Computed values

When Ca₅Ag₁₂CdTe₁₂ in P3̄1m is calculated with HSEsol, the volume of the unit cell (Z = 1) is 790.2 Å³ and the volume per atom is 26.34 Å³.
We ran HSE06+D3(BJ) on C₂₆H₈Br₂F₁₄N₂O₄ in P1̄ and found that its volume of the unit cell is 662.3 Å³ and its number of atoms in the cell is 56.
When CaAu₂GaAl in I4̄m2 is calculated with DFT-PBEsol, the volume of the unit cell (Z = 2) is 199.4 Å³ and the volume per atom is 19.94 Å³.
We ran LAK on ZnSiP₂ in P4̄m2 and found that its volume of the unit cell (Z = 1) is 77.69 Å³.
When wurtzite GaP in P6₃mc is calculated with DFT-r2SCAN, the volume of the unit cell (Z = 2) is 82.21 Å³ and the volume per atom is 20.55 Å³.
We ran optPBE-vdW on PbO in Pm3̄m and found that its volume of the unit cell is 33.46 Å³, its number of atoms in the cell is 2 and its volume per atom is 16.73 Å³.
We ran PET-OMat-S+D3(BJ) (machine-learned potential) on KLiSe in P4/nmm and found that its volume of the unit cell (Z = 2) is 139.7 Å³.
We ran DFT-r2SCAN on Hf₄GaPbAs₆ in I4̄2m and found that its volume of the unit cell (Z = 2) is 472.6 Å³.
We ran MS2 on Ca₃PrGe₄ in Pmm2 and found that its volume of the unit cell (8 atoms) is 196.2 Å³.
When SnSiC in Cm is calculated with DFT-r2SCAN, the volume of the unit cell is 201.4 Å³, the number of formula units Z is 4 and the volume per atom is 16.78 Å³.
When Y₂S₂BrI in Pmm2 is calculated with r2SCAN+D3(BJ), the volume of the unit cell is 190.3 Å³ and the number of formula units Z is 1.
When CuHfN₂ in P3m1 is calculated with DFT-HSE06, the volume of the unit cell is 47.29 Å³ and the number of atoms in the cell is 4.
When TaMoCSn in Pmm2 is calculated with DFT-PBE, the volume of the unit cell (4 atoms) is 74.24 Å³.
When Ti3Au in P4/mmm is calculated with DFT-PBEsol, the volume of the unit cell is 66.00 Å³ and the number of formula units Z is 1.
We ran WC on VCoSi in F4̄3m and found that its volume of the unit cell (12 atoms) is 154.7 Å³ and its volume per atom is 12.89 Å³.
When CuFeSiO4 in Fdd2 is calculated with r2SCAN+rVV10, the volume of the unit cell (Z = 8) is 569.0 Å³.
We ran MACE-MPA-0 (machine-learned potential) on InBN₂ in R3m and found that its volume of the unit cell (hexagonal axes) is 128.0 Å³ and its number of formula units Z is 3.
We ran DFT-PBEsol on TiNbMoAl₅ in P4/mmm and found that its volume of the unit cell (8 atoms) is 124.8 Å³ and its volume per atom is 15.60 Å³.
We ran DFT (LDA) on Cs₂RbI₃ in P3̄m1 and found that its volume of the unit cell (Z = 1) is 252.2 Å³.
When Hf₉Mo₄Co in P6₃/mmc is calculated with DFT-PBE, the volume of the unit cell is 548.2 Å³ and the number of atoms in the cell is 28.
We ran DFT-r2SCAN on GeSiO₄ in C222₁ and found that its volume of the unit cell (24 atoms) is 343.9 Å³ and its volume per atom is 14.33 Å³.
We ran DFT-PBEsol on γ-MoC in P6̄m2 and found that its volume of the unit cell (2 atoms) is 20.27 Å³ and its volume per atom is 10.14 Å³.
When MnNi₂Co in P3m1 is calculated with MEAM (force field), the volume of the unit cell is 45.14 Å³ and the number of atoms in the cell is 4.
When Cs₇Lu₃Ga₄HfO₁₆ in P4̄ is calculated with r2SCANh, the volume of the unit cell is 641.4 Å³, the number of formula units Z is 1 and the volume per atom is 20.69 Å³.